Crystal & Space group & Theory & Vibrational entropy (50 K) [J/(mol K)] & Vibrational entropy (100 K) [J/(mol K)] & Vibrational entropy (200 K) [J/(mol K)] & Vibrational entropy (298 K) [J/(mol K)] & Vibrational entropy (600 K) [J/(mol K)] & Vibrational entropy (1000 K) [J/(mol K)] \\
\hline
delta-ZnAu2(CN)4 & C2/c & r2SCAN meta-GGA & 60 & 122 & 223 & 300 & 454 & 580 \\
Cd3AsI2Br & Pm & r2SCAN+rVV10 & 97.3 & 182.7 & 290.5 & 357.7 & 478.1 & 567.0 \\
Pr4Si3S12 & R3c & r2SCAN meta-GGA & 65 & 182 & 393 & 549 & 857 & 1092 \\
cubic TiMnIrGe & F-43m & r2SCAN meta-GGA & 6.0 & 28.4 & 75.2 & 110.0 & 176.4 & 226.4 \\